First-principles data

Task: estimate the TM result for tetragonal AgGa4AlSe8 (P-42m).
Answer: unit cell volume 338.1 Å³ and number of atoms in the cell 14